Compound	Space group	System	Functional	Remark	Specific surface energy [J/m²]
half-Heusler LiGaSn	-	(110) facet	r²SCAN	-	0.81
Rh5Ge3 (rhodium germanide)	R-3m	(11-20) facet	r²SCAN	-	1.69
gadolinium aluminum garnet (Gd3Al5O12)	-	(110) facet	r²SCAN	-	2.09
CsCl-type NiBe	-	(110) facet, spin-paired calculation	r²SCAN	-	2.52
intermetallic Pt4AuCu	P4/mmm	(110) facet, 9.8 Å thick	vdW-DF3-opt2	doubtful: it includes the strain energy of another functional's geometry	2.04
intermetallic TiNbRu2	P4/mmm	(102) facet	PBEsol	-	2.43
Sn3Ge4C	P3m1	(11-20) surface, 10.1 Å film	HSE06	doubtful: it includes the strain energy of another functional's geometry	0.59
KTlI2 (potassium thallium iodide)	R-3m	(11-20) facet, 12.3 Å thick	MACE-MPA-0 (machine-learned potential)	-	0.15
Sc4S3 (scandium sulfide)	Cmmm	(010) facet	r²SCAN	-	0.78
FeN (iron nitride)	P4_2/mnm	(310) facet	r²SCAN	-	1.69
CaCu7P8N16	I-4	(114) facet	r²SCAN	-	0.60
intermetallic Ag6Zn7	I4/mmm	(112) facet	r²SCAN	-	0.98
intermetallic GdMgSn	I4/mmm	(112) facet	r²SCAN	-	0.87
intermetallic Nb6Tc7Al	R-3	(3-1-21) facet	r²SCAN	-	3.07
Ca2AuGe2 (calcium gold germanide)	C2/m	(010) facet, 6.6 Å thick	PBEsol	-	1.12
MgB12C2	Imma	(101) facet, top layer MgC2, then 4 B	r²SCAN	-	2.60
Sn3Te2Se	P-3m1	(10-10) facet	r2SCAN+rVV10	-	0.39
TlGaTe2 (thallium gallium telluride)	I4/mcm	(100) facet, top layer Te, then TlGa	r2SCAN+rVV10	-	0.32
La4Rh3	I-43d	(211) surface	r²SCAN	-	0.90
Cs2MnAl(CN)6	Fm-3m	(410) facet, spin-paired calculation	r2SCAN+rVV10	may be polar	0.83
Ag2SiO3	Cmc21	(110) surface	r²SCAN	-	0.60
intermetallic CaCuSn	P4/nmm	(100) facet, 8.9 Å thick	PBEsol	-	0.91
LaYSn2O7 (lanthanum yttrium tin oxide)	Imma	(011) facet	r²SCAN	may be polar	1.62
MgBe2Se3 (magnesium beryllium selenide)	Cc	(010) facet, 5.8 Å thick	revTPSS	doubtful: it includes the strain energy of another functional's geometry	0.52
HgZnGeS4	I-4	(100) facet	r²SCAN	-	0.53
Ag8Cd16Ga7AlS32	Cm	(120) facet	r²SCAN	-	0.45
TiVO4	P21/c	(10-1) surface, ending in 2 O over TiV	r2SCAN+U	-	0.93
Cs2AgInCl6 double perovskite	-	(110) facet	r²SCAN	-	0.23
GdFeO3-type BiMnO3	-	(100) facet, 8.4 Å thick	PBEsol	-	0.70
ReGaSi (rhenium gallium silicide)	P4/nmm	(110) facet, 4.5 Å thick	r2SCAN+rVV10	doubtful: it includes the strain energy of another functional's geometry	2.43
Co5Ge3	P63/mcm	(10-11) surface, 9.3 Å film	HSE06	doubtful: it includes the strain energy of another functional's geometry	0.97
CsO3 (cesium oxide)	P2_1/c	(11-2) facet	r²SCAN	may be polar	0.17